DFT results

Compound  Space group  Theory  Result
TcSrO₃  #74  HSE06  calculated minimum direct band gap 2.67 eV
AuK₂Cl₄  #123  HSE06  calculated minimum direct band gap 1.79 eV; calculated E_gap with SO coupling 1.72 eV
K2NpO4(O2)  C2/m  HSE06  calculated minimum direct band gap 2.57 eV; calculated E_gap with SO coupling 2.46 eV
K₂NaV₅O₁₄·5H₂O  #2  HSE06  calculated minimum direct band gap 3.74 eV; calculated E_gap with SO coupling 3.74 eV
PtK₂O₃  #193  HSE06  calculated minimum direct band gap 3.77 eV; calculated E_gap with SO coupling 3.52 eV; calculated minimum vertical band gap in the presence of SOC 3.56 eV
Ru₂MgO₆  #136  HSE06  calculated minimum direct band gap 1.45 eV
Ga₂MnI₄Br₄  #12  HSE06  calculated minimum direct band gap 3.41 eV; calculated E_gap with SO coupling 3.20 eV
Mn₄GeS₈  #22  r²SCAN  calculated minimum direct band gap 0.35 eV